First-principles data

Crystal	Space group	Method	Remark	Result
NiCoTe3	P312	r²SCAN+rVV10	-	volume of the conventional unit cell (20 atoms) 411.4 Å³; volume per atom 20.57 Å³
InAl2B3N6	Cm	PBEsol	-	volume of the conventional unit cell (Z = 2) 209.5 Å³
Sn4SSe7	P3m1	rev-vdW-DF2	-	volume of the conventional unit cell (12 atoms) 310.2 Å³
HfPdAgCd	F-43m	PBEsol	-	volume of the conventional unit cell (16 atoms) 280.8 Å³
MgZn3S2Te2	R3m	PBEsol	-	volume of the conventional unit cell (hexagonal axes) 586.5 Å³; number of formula units Z 3
beta′-CuZn	-	r2SCAN	-	volume of the conventional unit cell (2 atoms) 24.86 Å³; volume per atom 12.43 Å³
Co2ZrSi2	I4/mmm	PET-OMAD-S (machine-learned potential)	-	volume of the conventional unit cell 131.4 Å³; number of atoms in the cell 10
AuCu2Sn3	R-3	PET-OMat-S (machine-learned potential)	-	volume of the conventional unit cell (hexagonal axes) 754.3 Å³; number of atoms in the cell 36; volume per atom 20.95 Å³
BaPbZr2O6	Pm	MACE-MPA-0 (machine-learned potential)	-	volume of the conventional unit cell 153.8 Å³; number of formula units Z 1
CdCrO(PO4)	C2/c	r²SCAN+U	-	volume of the conventional unit cell 359.7 Å³; number of formula units Z 4
Li2ZnGeS4	I-42m	SevenNet-l3i5 (machine-learned potential)	-	volume of the conventional unit cell 323.8 Å³; number of atoms in the cell 16; volume per atom 20.24 Å³
TiSnSb	Fddd	PBEsol	-	volume of the conventional unit cell (Z = 16) 1015 Å³; volume per atom 21.15 Å³
IrGa3	P42/mnm	r²SCANh	-	volume of the conventional unit cell (Z = 4) 278.6 Å³; volume per atom 17.41 Å³
vacancy-ordered double perovskite Rb2SeBr6	Fm-3m	PET-OMAD-S (machine-learned potential)	-	volume of the conventional unit cell (Z = 4) 1148 Å³
YTi2N3	I4/mmm	PET-MAD-S 1.6 (machine-learned potential)	-	volume of the conventional unit cell (Z = 2) 135.7 Å³
zirconyl carbonate (ZrO(CO3))	C2/m	r²SCAN+rVV10	-	volume of the conventional unit cell 291.6 Å³; number of atoms in the cell 24
Zr4PtIn3	P4/mmm	PBEsol	-	volume of the conventional unit cell (Z = 1) 162.9 Å³; volume per atom 20.37 Å³
PdSnSi22O48	C2/m	r²SCAN0	-	volume of the conventional unit cell (Z = 2) 1136 Å³; volume per atom 7.890 Å³
HfTi3P2	I4mm	HSE06	-	volume of the conventional unit cell (12 atoms) 183.2 Å³
KLaHf2O6	Pmm2	PBE	-	volume of the conventional unit cell 141.1 Å³; number of atoms in the cell 10
Mo8Ga40C	R-3	r2SCAN	-	volume of the conventional unit cell (hexagonal axes, Z = 3) 2521 Å³
InSbTe3	Amm2	PBE	-	volume of the conventional unit cell 740.1 Å³; number of formula units Z 4
Sc2GaN3	Immm	PET-MAD-S 1.6 (machine-learned potential)	-	volume of the conventional unit cell 129.1 Å³; number of formula units Z 2
cubic Sc2O3	Ia-3	r²SCAN0	-	volume of the conventional unit cell (80 atoms) 940.8 Å³; volume per atom 11.76 Å³
MgZnCd2S2Se2	Pm	SCAN+rVV10	-	volume of the conventional unit cell 195.2 Å³; number of atoms in the cell 8; volume per atom 24.40 Å³
Sc6Si2Te3Se	C2	r2SCAN	-	volume of the conventional unit cell (24 atoms) 553.7 Å³
RuPt6Ni	P4/mmm	HSE06	doubtful	volume of the conventional unit cell (8 atoms) 118.6 Å³; volume per atom 14.83 Å³
rock-salt ScN	Fm-3m	r²SCAN+D3(BJ)-ATM	-	volume of the conventional unit cell 90.33 Å³; number of atoms in the cell 8; volume per atom 11.29 Å³
tantalum diselenide (TaSe2)	P63/mmc	PBE+D3(BJ)	-	volume of the conventional unit cell 128.5 Å³; number of atoms in the cell 6; volume per atom 21.42 Å³
HfTi2N4	Pnma	r2SCAN	-	volume of the conventional unit cell (28 atoms) 286.2 Å³
MgZrMn4	F-43m	r2SCAN	-	volume of the conventional unit cell (Z = 4) 321.6 Å³
MgPb2Sn2Se5	R3m	PET-OMAD-S (machine-learned potential)	-	volume of the conventional unit cell (hexagonal axes, 30 atoms) 779.1 Å³